Computed values

When Sr₂Au₄InGe₃ (P4̄m2) is calculated with r2SCAN meta-GGA, the unscreened free-electron (Drude) plasma energy is 5.12 eV, the smallest principal Drude plasma energy ħω_p is 4.63 eV, the lowest-energy plasmon is 12.50 eV, the plasmonic FOM (−Re ε/Im ε) at 633 nm is 0.26, the solar absorptance at zero transmittance is 38 % and the T_vis of a 10 nm film is 34 %.